Within r²SCAN+U, Sr6Ni2ReO12 [P1] (remark: the magnetic order is undecided) is found to have a net moment of 1.00 μB/formula unit. LaCuSi [P63/mmc] was studied in r²SCAN, where its magnetic moment equals 0.00 μB per formula unit. Pt6Cu5In [C2/m] was studied in r²SCAN, where its magnetic moment equals 0.00 μB per formula unit. orthorhombic RhFeBi<sub>2</sub>O<sub>8</sub> [Cmmm] was studied in HSE (remark: another spin order may be lower), where its total spin moment per formula unit equals 5.00 μB. tetragonal Ta<sub>8</sub>GeSiSb<sub>4</sub>N<sub>2</sub> [I422] was studied in r²SCAN, where its total spin moment equals 0.00 μB/formula unit. tetragonal BePdS<sub>2</sub> [P-4m2] was studied in r²SCAN, where its total magnetic moment per formula unit equals 0.00 μ_B. MgZrPt6 [P4/mmm] was studied in r²SCAN, where its magnetic moment equals 0.00 μB/formula unit. cubic CdIn<sub>2</sub>Se<sub>2</sub>S<sub>2</sub> [F-43m] was studied in r²SCAN, where its total spin moment equals 0.00 μB per formula unit.